DFT results

| compound | symmetry | theory | α_direct at λ = 589 nm [per μm] | η_max of an ideal 0.5 μm thick solar cell (direct transitions only) [%] |
|---|---|---|---|---|
| cubic ordered In0.75Al0.25As | P-43m | r2SCAN+rVV10 shifted to the HSE06 gap | 6.3 | 29.6 |